Calculated properties

[r²SCAN] manganese(II) ferrocyanide [P-31m]: shear modulus = 31.2 GPa, Young's modulus = 81.8 GPa, Poisson ratio = 0.31, density = 2.68 g/cm³, hydrostatic bulk modulus = 69.9 GPa, universal anisotropy index = 1.4
[HSE06 + SOC] InCdPSe [R3m], holes: Seebeck coefficient at 300 K (doping 1e+18 per cm³) = 454 μV/K, Seebeck coefficient at 300 K (doping 1e+19 per cm³) = 270 μV/K, Seebeck coefficient at 300 K (doping 1e+20 per cm³) = 128 μV/K, Seebeck coefficient at 300 K (doping 1e+21 per cm³) = 51 μV/K
[SCAN] SbN [Pca21]: net moment = 0.00 μB per atom
[r²SCAN] NiRh3Pt4 [C2/m]: calculated band gap = 0.00 eV
[r²SCAN] α-Mg₄B₂S₆O₂₅: volume = 11.3 Å³ per atom
[r²SCAN+rVV10] C₁₁H₁₂N₄O₇S [P1]: energy above hull = 439 meV/atom, cohesive energy = 4.64 eV/atom, density = 1.69 g/cm³
[r²SCAN+DMFT at 600 K with a fixed double counting] RhFe₂ [Pmma]: magnetic ions' share of the states at the poorer edge of the gap by DMFT, taken as 0 if there is no gap or a wide band sets it = 0.00 %, mean lasting moment of the Fe atoms by DMFT = 2.41 μB
[HSE06] PdAu₃ [I4/mmm], cell parameters taken from Au₃Cu: bulk modulus = 184 GPa
[r²SCAN with HSE06 band edges] GaBaF₅ [P2₁2₁2₁], F interstitial (Fᵢ): unpaired electrons (charge +1) = 0.00, unpaired electrons (charge 0) = 1, unpaired electrons (charge -1) = 0.00
[r²SCAN+rVV10 with HSE06 band edges] rubidium chloroplatinate [Fm-3m], Rb interstitial (Rbᵢ), at the chemical potential limit most favorable to the defect (remark: further charges may be stable): formation energy with Fermi level at valence band top (charge +1) = 0.28 eV, formation energy with Fermi level at valence band top (charge 0) = 2.61 eV
[r²SCAN] Fr2KAgF6 [Fm-3m]: energy above hull = 0.0 meV/atom, density = 5.85 g/cm³, formation energy with spin-orbit coupling = -2.344 eV/atom
[GGA-PBEsol] 1T-platinum ditelluride, Cd on the Pt site (Cd_Pt), site fraction 1/9: substitution energy = 1.24 eV
[r²SCAN] BiInO3 [Pnma]: quadrupole coupling size (In) = 51.2 MHz, highest NQR line (In) = 8.08 MHz
[r²SCAN] RuPdSi [F-43m]: density = 8.816 g/cm³, mean distance to the nearest neighbour = 2.433 Å, lattice constant a = 5.620 Å, mean distance from the Ru site to its 4 nearest neighbours = 2.433 Å
[r²SCAN+rVV10] C₁₂H₂₀ClN₅ [P-1]: nearest neighbours (C–H) = 1.09 Å, nearest neighbours (C–N) = 1.31 Å, nearest neighbours (C–Cl) = 1.76 Å
[r²SCAN] Au₂Pd [I4/mmm]: plasma frequency = 6.99 eV, rms Fermi velocity = 9.08 ×10⁵ m/s, resistivity times mean free path = 9.94 ×10⁻¹⁶ Ω m², lowest plasma frequency = 6.96 eV, highest plasma frequency = 7.07 eV, resistivity times mean free path along best axis = 9.43 ×10⁻¹⁶ Ω m²
[r²SCAN] rhombohedral gadolinium oxide fluoride: largest spin moment within a sphere = 6.87 μB
[mBEEF] CuNb₂ [P6₃/mmc], under 5 GPa pressure: calculated band gap = 0.00 eV
[r²SCAN+rVV10] SnLiS₂ [R-3m]: bulk modulus = 54 GPa
[PBE0] InAuI₄ [I-4]: calculated smallest direct gap = 3.280 eV
[r²SCAN+rVV10 with HSE06 band edges] WTeS on GeS: electron barrier from the lower sheet into the upper = -1.23 eV
[r²SCAN] Tc₃Sc₃Pa [R3m]: unscreened plasma energy of free electrons = 3.40 eV, least unscreened plasma energy over polarisations = 3.24 eV, lowest plasmon = 13.56 eV, sunlight absorbed by an opaque piece = 44 %, daylight through a 10 nm film = 15 %, width of hyperbolic range = 0.00 eV
[r²SCAN] ZnAg₃Ca₂ [Cm] (remark: metallic, and in good metals electrons carry most of the heat): bulk over shear modulus = 2.85, longitudinal sound speed = 3.72 km/s, transverse sound speed = 1.82 km/s, mean sound speed = 2.04 km/s, Debye temperature = 216 K, minimum lattice thermal conductivity = 0.52 W/(m K)
[r²SCAN] MgLa₂Ge₂ [P4/mbm]: nearest neighbours (Ge–Ge) = 2.55 Å, nearest neighbours (Mg–Ge) = 3.04 Å, nearest neighbours (La–Ge) = 3.14 Å